DFT results

1. In2CrF4 [I4/mmm, no. 139]: r2SCAN+U magnitude of e²qQ/h at the Cr site 21.0 MHz, highest-frequency Cr NQR line 10.5 MHz
2. Mg14ZnBi [P-6m2, no. 187]: r2SCAN L* value 94, a* (CIELAB colour) 0.00, CIE b* 0.00, chroma C* 0.00
3. Ti4Zn [I4/mmm, no. 139], -1.2% biaxial strain in the (100) plane: HSEsol density of states N(E) averaged over approximately EF ± 0.2 eV 0.741 states/eV per atom, ΔE vs. the undeformed cell 3.804 meV per atom, average in-plane stress (tensile positive) -3.301 GPa
4. RbClF2 [R-3m, no. 166]: SevenNet-l3i5 (machine-learned potential) (remark: doubtful: it relaxed to a cell whose proportions differ from the given one's by over 8%) frequency of the lowest Γ-point optical mode (negative values denote imaginary frequencies) 47.89 cm-1
5. Nd3GaO6 [Cmc2_1, no. 36]: r2SCAN mean Nd on-site force constant 225 N/m, mean Ga on-site force constant 349 N/m, mean O on-site force constant 171 N/m
6. BaVN3 [P2_1/m, no. 11]: r2SCAN plasma frequency ωp 0.57 eV, Fermi velocity vF (rms) 2.15 ×10⁵ m/s, resistivity–mean free path product (ρλ) 363 ×10⁻¹⁶ Ω m², smallest intraband plasma frequency 0.22 eV, largest principal plasma frequency 0.80 eV, ρλ product along the best axis 186 ×10⁻¹⁶ Ω m²
7. CrB-type YSi [Cmcm, no. 63]: r2SCAN cell volume per atom 22 Å3/atom
8. LaInWO6 [P-31c]: r2SCAN wavenumber of the most intense infrared band 228 cm-1, infrared intensity IIR of the strongest IR-active phonon 2447 km/mol, infrared intensity sum 11371 km/mol, highest polar LO phonon frequency 702 cm-1
9. Si2GeC3 [Cm, no. 8], Cm order with 36% unlike pairs: r2SCAN mass per unit volume 4.206 g/cm³, average distance from each atom to its closest neighbor 1.895 angstrom, lattice parameter a 31.18 angstrom, lattice parameter b 3.129 angstrom, lattice constant c 5.417 angstrom, conventional unit-cell parameter β 100.0 deg
10. MgNi4O8 [R-3m, no. 166], O-site N (NO) (3-fold site), 1 in 16: r2SCAN (remark: not the ground state; doubtful: the moment doesn't fit the electron count, so bands are partly filled on this k-mesh) net magnetic moment of the simulation cell (spin only) 4.388 μB, maximum spin magnetic moment on a single atom 1.659 μB
11. HfMo2N4 [Pnnm]: r2SCAN cell volume per atom 11 Å3/atom
12. HgCoPu2O8 [Cmmm, no. 65]: r2SCAN+U ΔE_hull 63 meV per atom, mass per unit volume 9.06 g/cm³, DFT+SOC formation energy -2.178 eV atom⁻¹